DFT results

Calculations on CaZr3P4 [R-3m] with r2SCAN meta-GGA yield a unit cell volume (hexagonal axes) of 475.4 Å³ and a number of atoms in the cell of 24.

With r2SCANh, we obtain for Cu14Hg6CdIn13BS35 [P1] a unit cell volume of 1511 Å³, a number of formula units Z of 1 and a volume per atom of 21.58 Å³.

With revTPSS, we obtain for V2CO [R3m] a unit cell volume (hexagonal axes) of 108.2 Å³ and a number of formula units Z of 3.

With r2SCAN+U, we obtain for MnCr3V4O16 [P2/m] a unit cell volume (24 atoms) of 277.9 Å³ and a volume per atom of 11.58 Å³.

Calculations on Ti3GeO [Pm-3m] with r2SCAN meta-GGA (remark: doubtful) yield a unit cell volume of 68.97 Å³ and a number of atoms in the cell of 5.

With DFT (PBEsol), we obtain for CaAgTeF [P4/nmm] a unit cell volume of 160.5 Å³ and a number of formula units Z of 2.

With r2SCAN meta-GGA, we obtain for V4P3 [Cmcm] a unit cell volume (Z = 8) of 740.3 Å³.

With r2SCAN+rVV10, we obtain for NH4CuCl3 [P222] a unit cell volume of 130.4 Å³ and a number of formula units Z of 1.

With PET-OMat-S (machine-learned potential), we obtain for Sr2CrTaO6 [P4/mcc] (remark: not the ground state) a unit cell volume of 255.5 Å³ and a number of formula units Z of 2.

With r2SCAN+rVV10, we obtain for Lu5PtTe4 [I4/m] a unit cell volume of 541.6 Å³ and a number of formula units Z of 2.

With DFT (PBEsol), we obtain for KYS2 [P-3m1] a unit cell volume (Z = 1) of 101.7 Å³.

With r2SCAN meta-GGA, we obtain for AlGe4 [Pmm2] a unit cell volume (25 atoms) of 563.8 Å³ and a volume per atom of 22.55 Å³.

Calculations on Sr2TiAlO6 [Fm-3m] with TM yield a unit cell volume of 459.7 Å³ and a number of formula units Z of 4.

Calculations on YPaPt4 [Cmcm] with r2SCAN meta-GGA yield a unit cell volume (Z = 4) of 467.5 Å³ and a volume per atom of 19.48 Å³.

With r2SCAN+rVV10, we obtain for ZrTeS [C2/m] a unit cell volume of 328.4 Å³ and a number of atoms in the cell of 12.

Calculations on YMgNiAl3 [Cmcm] with r2SCAN meta-GGA yield a unit cell volume (Z = 4) of 432.0 Å³.

Calculations on marcasite-type FeSe2 [Pnnm] with revPBE yield a unit cell volume of 101.6 Å³ and a number of atoms in the cell of 6.

With HSE06 hybrid DFT, we obtain for ordered Mg0.4Cd0.6Se [I-4m2] a unit cell volume (20 atoms) of 558.6 Å³.

With PET-OMat-S (machine-learned potential), we obtain for KLiGeCl6 [F-43m] a unit cell volume (Z = 4) of 943.8 Å³.

With r2SCAN meta-GGA, we obtain for Tl10Sr9O14 [C2/m] a unit cell volume (66 atoms) of 1355 Å³.

With HSE06 hybrid DFT, we obtain for CaPbSO6 [P312] a unit cell volume (9 atoms) of 111.0 Å³ and a volume per atom of 12.34 Å³.

With r2SCAN+rVV10, we obtain for C6H10S [C2/c] a unit cell volume of 642.6 Å³ and a number of formula units Z of 4.

Calculations on Zr3Ti3Si2P [P-62m] with HSE06 hybrid DFT yield a unit cell volume of 152.7 Å³ and a number of formula units Z of 1.

Calculations on Pb2SnSe2Te [P-3m1] with r2SCAN meta-GGA yield a unit cell volume (6 atoms) of 182.6 Å³.

Calculations on cubic hafnium oxide with DFT-LDA yield a unit cell volume of 124.2 Å³ and a number of atoms in the cell of 12.

With DFT (PBEsol), we obtain for Ti4V3 [P21/m] a unit cell volume of 209.9 Å³ and a number of formula units Z of 2.

Calculations on MnFe6Pt [Pmm2] with PET-OMat-S (machine-learned potential) yield a unit cell volume of 97.89 Å³, a number of formula units Z of 1 and a volume per atom of 12.24 Å³.

With DFT (PBEsol), we obtain for LaAu2Si2 [P4/nmm] a unit cell volume of 192.3 Å³, a number of atoms in the cell of 10 and a volume per atom of 19.23 Å³.

With r2SCAN meta-GGA, we obtain for Ca2SSe [R3m] a unit cell volume (hexagonal axes) of 299.7 Å³ and a number of formula units Z of 3.

With DFT (PBE), we obtain for Ga2NAs [P3m1] a unit cell volume of 69.57 Å³ and a number of formula units Z of 1.

Calculations on diamond-cubic Ge [Fd-3m] with MACE-MPA-0 (machine-learned potential) yield a unit cell volume of 187.1 Å³ and a number of atoms in the cell of 8.

With DFT (PBEsol), we obtain for Eu2PtCuAl4 [Amm2] a unit cell volume (Z = 2) of 313.9 Å³.